Simulation summary

r2SCAN+U gives monoclinic Mn3O5F (P2/m) a volume of the conventional unit cell of 177.1 Å³ and a number of formula units Z of 2. optB86b-vdW gives ZrSi2S6 (C222) a cell volume of 455.2 Å³ and a number of atoms in the cell of 18. r2SCAN predicts that Tl2YNpO8 (Cmmm) has a unit cell volume of 358.8 Å³ and a number of formula units Z of 2. r2SCAN gives hexagonal YRhSn (P-62m) a unit-cell volume of 188.5 Å³ and a number of atoms in the cell of 9. HSE06 gives SrCuSn2Si (I4mm) a cell volume of 232.0 Å³ and a number of atoms in the cell of 10. HSE06+D3 gives trigonal SiBiTe3 (P-31m) a cell volume V (10 atoms) of 338.6 Å³ and a volume per atom of 33.86 Å³. r2SCAN predicts that triclinic Na2USiO6 (P-1) has a cell volume V (Z = 2) of 283.0 Å³. PET-OMAD-S (machine-learned potential) predicts that monoclinic Zn2Y2Cu2As3P (Cm) has a unit cell volume of 369.4 Å³ and a number of atoms in the cell of 20. PBE+D3 predicts that delta′-LiAl3 has a volume of the unit cell of 62.20 Å³ and a number of atoms in the cell of 4. r2SCAN gives tetragonal AgZn2InS4 (I-4) a cell volume of 349.3 Å³ and a number of atoms in the cell of 16. r2SCAN predicts that PrAlO3 (Imma) has a unit-cell volume (Z = 4) of 215.0 Å³. rigid-ion Morse (force field) predicts that SrTiO3 (P4mm) (remark: doubtful) has a cell volume V of 60.36 Å³ and a number of formula units Z of 1. r2SCAN predicts that rhombohedral HgCd4S2Te3 (R3m) has a unit-cell volume (hexagonal axes) of 935.7 Å³, a number of atoms in the cell of 30 and a volume per atom of 31.19 Å³. r2SCAN gives LaPtSi (Fdd2) a cell volume V (24 atoms) of 533.0 Å³ and a volume per atom of 22.21 Å³. PET-OMAD-S (machine-learned potential) predicts that In2Al3GaP4As2 (C2) has a cell volume (Z = 2) of 545.9 Å³ and a volume per atom of 22.75 Å³. LDA predicts that CoVSe4 (Cmmm) has a volume of the conventional unit cell (Z = 2) of 217.6 Å³. r2SCAN gives Cs4Li4Te3Se (I4mm) a unit cell volume of 817.1 Å³, a number of formula units Z of 2 and a volume per atom of 34.05 Å³. r2SCAN predicts that cubic Rb2WCl6 (Fm-3m) has a volume of the conventional unit cell (Z = 4) of 985.6 Å³. PET-OMat-S (machine-learned potential) gives tetragonal NpSb2 (P4/nmm) (remark: not the ground state) a volume of the conventional unit cell (6 atoms) of 161.2 Å³. r2SCAN+U predicts that double perovskite Ba2CoMoO6 has a volume of the conventional unit cell of 532.4 Å³ and a number of formula units Z of 4. rVV10 gives tetragonal Mg3LaZr2 (P4/mmm) a volume of the conventional unit cell (6 atoms) of 147.9 Å³. PET-OMAD-S (machine-learned potential) predicts that orthorhombic Hf2TaAg (Ama2) has a unit cell volume of 304.8 Å³, a number of atoms in the cell of 16 and a volume per atom of 19.05 Å³. r2SCAN gives trigonal LaIrCoO6 (P312) a conventional cell volume (9 atoms) of 114.6 Å³. PBEsol gives CoAlGe (Pnma) a unit cell volume (12 atoms) of 169.5 Å³.